Task: estimate the DD-RSH-CAM result for a F-for-O substitution (FO) in cubic ZnO2 (remark: further charges may be stable).
Answer: (0/−) CTL above the VBM 2.58 eV and (0/−) CTL below the CBM 3.82 eV